Compound, Symmetry, Theory, Result
orthorhombic Mo3 Ta1, No. 71, r²SCAN, plasma energy 7.2 eV; root mean square Fermi speed 0.86 ×10⁶ m/s; states of both spins at Fermi level 0.42 per eV per atom; electron phonon coupling lambda 0.24; transport electron phonon coupling 0.23; phonon energy below which half of the transport coupling lies 25 meV
hexagonal Au1 In1 Nd1, No. 189, r²SCAN, plasma energy 3.2 eV; root mean square Fermi speed 0.46 ×10⁶ m/s; coupling weighted logarithmic mean phonon energy 8.3 meV; coupling weighted root mean square phonon energy 10 meV; lambda times mean square phonon energy 33 meV²; phonon energy below which half of lambda lies 8.9 meV
WNiP2, P63/mmc, PBEsol + spin-orbit coupling, plasma energy (a) 3.5 eV; plasma energy (c) 3.6 eV
orthorhombic Al3 Pd5, No. 55, r²SCAN, plasma energy 3.8 eV; root mean square Fermi speed 0.48 ×10⁶ m/s; coupling weighted logarithmic mean phonon energy 14 meV; coupling weighted root mean square phonon energy 19 meV; lambda times mean square phonon energy 95 meV²; phonon energy below which half of lambda lies 14 meV
cubic Ca3 Ge4 Ir4, No. 217, PBEsol + spin-orbit coupling, plasma energy 2.0 eV; root mean square Fermi speed 0.20 ×10⁶ m/s; states of both spins at Fermi level 0.73 per eV per atom; electron phonon coupling lambda 0.68; transport electron phonon coupling 0.72; phonon energy below which half of the transport coupling lies 14 meV
orthorhombic Au1 Mg2 Sr1, No. 63, r²SCAN, plasma energy 4.3 eV; root mean square Fermi speed 0.60 ×10⁶ m/s; coupling weighted logarithmic mean phonon energy 12 meV; coupling weighted root mean square phonon energy 17 meV; lambda times mean square phonon energy 82 meV²; phonon energy below which half of lambda lies 13 meV
Zr5Sb3As, P63/mcm, r²SCAN, plasma energy 3.2 eV; root mean square Fermi speed 0.35 ×10⁶ m/s; states of both spins at Fermi level 0.71 per eV per atom; electron phonon coupling lambda 0.75; transport electron phonon coupling 0.76; phonon energy below which half of the transport coupling lies 15 meV
hexagonal Hf1 Ni2 Sb1, No. 194, PBEsol + spin-orbit coupling, plasma energy (a) 3.7 eV; plasma energy (c) 1.8 eV
Cr, Pm-3n, r²SCAN, plasma energy 3.8 eV; root mean square Fermi speed 0.38 ×10⁶ m/s; coupling weighted logarithmic mean phonon energy 29 meV; coupling weighted root mean square phonon energy 31 meV; lambda times mean square phonon energy 270 meV²; phonon energy below which half of lambda lies 31 meV
orthorhombic lanthanum tritelluride (LaTe3), No. 63, PBEsol + spin-orbit coupling, plasma energy (a) 6.7 eV; plasma energy (b) 0.41 eV; plasma energy (c) 6.6 eV
Ni8Ge2B3, Pmmn, PBEsol, plasma energy (a) 3.0 eV; plasma energy (b) 2.6 eV; plasma energy (c) 2.8 eV
orthorhombic Ca1 In2 Pt1, No. 63, r²SCAN, plasma energy 4.9 eV; root mean square Fermi speed 0.73 ×10⁶ m/s; states of both spins at Fermi level 0.39 per eV per atom; electron phonon coupling lambda 0.31; transport electron phonon coupling 0.30; phonon energy below which half of the transport coupling lies 12 meV
Nb5Al2C3, R-3m, r²SCAN, plasma energy 3.3 eV; root mean square Fermi speed 0.45 ×10⁶ m/s; states of both spins at Fermi level 0.29 per eV per atom; electron phonon coupling lambda 0.35; transport electron phonon coupling 0.34; phonon energy below which half of the transport coupling lies 26 meV
cubic Bi3 Sr1, No. 221, r²SCAN, plasma energy 6.6 eV; root mean square Fermi speed 1.10 ×10⁶ m/s; coupling weighted logarithmic mean phonon energy 4.2 meV; coupling weighted root mean square phonon energy 5.3 meV; lambda times mean square phonon energy 39 meV²; phonon energy below which half of lambda lies 3.9 meV
tetragonal Ga1 Ge1 Hf4, No. 97, PBEsol + spin-orbit coupling, plasma energy 3.5 eV; root mean square Fermi speed 0.37 ×10⁶ m/s; states of both spins at Fermi level 0.67 per eV per atom; electron phonon coupling lambda 0.34; transport electron phonon coupling 0.36; phonon energy below which half of the transport coupling lies 13 meV
orthorhombic Si5 Y3, No. 43, r²SCAN, plasma energy 2.6 eV; root mean square Fermi speed 0.35 ×10⁶ m/s; coupling weighted logarithmic mean phonon energy 22 meV; coupling weighted root mean square phonon energy 27 meV; lambda times mean square phonon energy 340 meV²; phonon energy below which half of lambda lies 22 meV
rhombohedral Ni3 Sn4, No. 166, PBEsol + spin-orbit coupling, plasma energy 6.1 eV; root mean square Fermi speed 0.83 ×10⁶ m/s; coupling weighted logarithmic mean phonon energy 14 meV; coupling weighted root mean square phonon energy 16 meV; lambda times mean square phonon energy 62 meV²; phonon energy below which half of lambda lies 14 meV
hexagonal Ba1 Sn1 Zn1, No. 194, PBEsol + spin-orbit coupling, plasma energy 1.8 eV; root mean square Fermi speed 0.41 ×10⁶ m/s; states of both spins at Fermi level 0.21 per eV per atom; electron phonon coupling lambda 0.17; transport electron phonon coupling 0.20; phonon energy below which half of the transport coupling lies 10 meV
B2 WMo, Pm-3m, r²SCAN, plasma energy 7.4 eV; root mean square Fermi speed 0.81 ×10⁶ m/s; coupling weighted logarithmic mean phonon energy 21 meV; coupling weighted root mean square phonon energy 23 meV; lambda times mean square phonon energy 180 meV²; phonon energy below which half of lambda lies 23 meV
hexagonal Ga1 N3 Ti4, No. 194, r²SCAN, plasma energy (a) 1.6 eV; plasma energy (c) 1.7 eV
ThRhGa, P-62m, PBEsol + spin-orbit coupling, plasma energy 3.2 eV; root mean square Fermi speed 0.37 ×10⁶ m/s; states of both spins at Fermi level 0.57 per eV per atom; electron phonon coupling lambda 0.39; transport electron phonon coupling 0.38; phonon energy below which half of the transport coupling lies 13 meV
cubic Ge1 Pt1 Sr1, No. 198, r²SCAN, plasma energy 2.7 eV; root mean square Fermi speed 0.61 ×10⁶ m/s; coupling weighted logarithmic mean phonon energy 11 meV; coupling weighted root mean square phonon energy 15 meV; lambda times mean square phonon energy 43 meV²; phonon energy below which half of lambda lies 12 meV
tetragonal La1 Rh2 Zn4, No. 136, r²SCAN, plasma energy (a) 4.3 eV; plasma energy (c) 5.6 eV
hexagonal In1 Pt1 Sc1, No. 189, PBEsol + spin-orbit coupling, plasma energy (a) 2.7 eV; plasma energy (c) 4.2 eV